{"formula": "triclinic K4FeP2S8", "sg": "No. 2", "case": "recoil-free γ-ray resonance absorption by iron-57", "xc": "r²SCAN+rVV10", "Fe isomer shift relative to α-Fe [mm/s]": 0.41, "quadrupole splitting ΔEQ of Fe [mm/s]": 0.83, "EFG tensor eigenvalue Vzz for Fe [×10²¹ V/m²]": 4.92, "asymmetry parameter of the electric field gradient at Fe": 0.24, "local spin moment inside the Fe sphere [Bohr magnetons]": 1.94}